Simulation summary

r2SCAN meta-GGA gives orthorhombic copper metagermanate an E above hull of 36 meV atom⁻¹, a cohesive energy Ec of 4.62 eV/atom and a theoretical density of 5.03 g/cc. In experiments on it, the density is 5.11 g/cm³.

r²SCAN+rVV10 gives C18H20N2S2 (space group P-1) an enthalpy of formation of -0.01 eV/atom.